First-principles data

1. Mg2GeO4 (magnesium orthogermanate) (#12), with the lattice vectors of Mg2SnO4: CAM-B3LYP (remark: doubtful: a control may not isolate what it is meant to, or may not be quite as described) calculated smallest direct gap 7.896 eV, median energy of the optical transitions 15.34 eV; vs expt.: Mg2GeO4 (spinel, Fd-3m): optical gap = 5.1 eV (film, spectroscopic ellipsometry)
2. Y2Si3 (#44): r²SCAN volume 22 Å³/atom